CaMgZn2Al (space group I-4m2)
functional: PET-OMat-S (machine-learned potential)
C$_{11}$: 48.75 GPa
C$_{12}$: 52.38 GPa
C$_{13}$: 38.72 GPa
C$_{33}$: 68.98 GPa
C$_{44}$: 29.30 GPa

RbKNb$_{2}$O$_{6}$ (space group R3m)
functional: MACE-MPA-0 (machine-learned potential)
C$_{11}$: 171.9 GPa
C$_{12}$: 61.56 GPa
C$_{13}$: 36.43 GPa
C$_{33}$: 185.9 GPa
C$_{44}$: 22.97 GPa

inverse spinel MgIn$_{2}$S$_{4}$ (space group Imma)
functional: DFT-r2SCAN
remark: in the model cell's axes, which needn't be the real crystal's
C$_{11}$: 129 GPa
C$_{12}$: 37.0 GPa
C$_{13}$: 64.2 GPa
C$_{33}$: 96.4 GPa
C$_{44}$: 42.1 GPa
C$_{66}$: 16.1 GPa

Pb (space group I4/mmm)
functional: PET-MAD-S 1.6 (machine-learned potential)
C$_{11}$: 40.16 GPa
C$_{12}$: 48.45 GPa
C$_{13}$: 39.57 GPa
C$_{33}$: 56.24 GPa
C$_{44}$: 9.40 GPa

spinel NiCr$_{2}$O$_{4}$ (space group Fd$\bar{3}$m)
functional: r2SCANh
remark: in the listed cell's axes, as a mean over any domains of the calculated Imma structure
C$_{11}$: 266 GPa
C$_{12}$: 172 GPa
C$_{13}$: 172 GPa
C$_{33}$: 266 GPa
C$_{44}$: 87.2 GPa
C$_{66}$: 87.2 GPa
measured: C11 252 GPa (spinel), C12 140 GPa (spinel), C44 83.5 GPa (spinel)

Ta$_{2}$NbWSe$_{6}$ (space group R3)
functional: DFT-PBEsol
remark: doubtful: the cell is unstable against strain in DFT
C$_{11}$: 104.2 GPa
C$_{12}$: 135.9 GPa
C$_{13}$: 123.5 GPa
C$_{33}$: 192.5 GPa
C$_{44}$: 108.4 GPa

AuAgCu$_{2}$In$_{2}$ (space group P3m1)
functional: PET-OMat-S (machine-learned potential)
C$_{11}$: 115.7 GPa
C$_{12}$: 91.13 GPa
C$_{13}$: 59.69 GPa
C$_{33}$: 138.9 GPa
C$_{44}$: 10.96 GPa

CFN (space group I4mm)
functional: rVV10
C$_{11}$: 10.61 GPa
C$_{12}$: 10.42 GPa
C$_{13}$: 2.93 GPa
C$_{33}$: 33.43 GPa
C$_{44}$: 0.18 GPa

LiCrTe$_{2}$ (space group R$\bar{3}$m)
functional: PET-OMat-S (machine-learned potential)
remark: doubtful: the cell is unstable against strain in DFT
C$_{11}$: 54.41 GPa
C$_{12}$: 17.17 GPa
C$_{13}$: 20.64 GPa
C$_{33}$: 101.0 GPa
C$_{44}$: -6.09 GPa

La3S4 (space group I-43d)
functional: r2SCAN0
remark: from a calculation that gave no moduli
C$_{11}$: 78.1 GPa
C$_{12}$: 80.6 GPa
C$_{13}$: 80.6 GPa
C$_{33}$: 78.1 GPa
C$_{44}$: 21.2 GPa
C$_{66}$: 21.2 GPa

CaMg$_{2}$Ga$_{2}$ (space group I4/mmm)
functional: PET-OMat-S (machine-learned potential)
C$_{11}$: 43.83 GPa
C$_{12}$: 45.07 GPa
C$_{13}$: 23.74 GPa
C$_{33}$: 89.16 GPa
C$_{44}$: 30.56 GPa

Fe4Zn3 (space group I4/mmm)
functional: DFT-r2SCAN
remark: doubtful
C$_{11}$: 137.3 GPa
C$_{12}$: 147.7 GPa
C$_{13}$: 102.0 GPa
C$_{33}$: 163.1 GPa
C$_{44}$: 77.70 GPa